Computed values

[GGA-PBE] Ta5HfN6 (space group P-6m2, hexagonal): conventional cell volume = 129.0 Å³, number of atoms in the cell = 12